First-principles data

Rb₂KNpCl₆ (space group P2₁/c) was studied in r2SCAN+U, where its μ_0M equals 0.14 T.

Within r2SCAN+rVV10, Ta₄MoSe₁₀ (space group R3m) is found to have a μ_0M of 0.10 T and a spin polarization ratio at the Fermi level of -36 %.

Within DFT (r2SCAN), Nb₄Cr₃Ru (space group Pmmm) is found to have a μ_0M of 0.15 T and a spin polarization ratio at the Fermi level of -47 %.

CuMgSi₄O₁₀ (space group P4/ncc) was studied in DFT (r2SCAN), where its μ_0M equals 0.062 T.

Within r2SCAN+U, CsMo(AsO₄)₂ (space group P1̄) is found to have a μ_0M of 0.056 T.

Within DFT (r2SCAN), Ni2Rh3Ir2 (space group P-1) is found to have a μ_0M of 0.25 T and a spin polarization ratio at the Fermi level of 10 %.

Within DFT (r2SCAN), Y₂Co₁₅Cu₂ (space group R3̄m) is found to have a μ_0M of 1.22 T and a spin polarization ratio at the Fermi level of -55 %.

FePd₂Pt (space group P2₁/m) was studied in DFT (r2SCAN), where its μ_0M equals 0.88 T and its spin polarization ratio at the Fermi level equals -50 %.

InV₄Se₈ (space group F4̄3m) was studied in DFT (r2SCAN), where its μ_0M equals 0.28 T.

Within r2SCAN+rVV10, Eu₂AsBr (space group R3̄m) is found to have a μ_0M of 1.38 T and a spin polarization ratio at the Fermi level of 99 %.